| Formula | System | Functional | Remark | Unpaired electron number in the q = +2 state | Unpaired electron number in the q = +1 state | Unpaired electron number in the q = -3 state |
|---|---|---|---|---|---|---|
| ferroelectric SBT | vacant bismuth site (Va(Bi)) | r2SCAN with HSE06 band edges | further charges may be stable | 1 | 2 | 0.00 |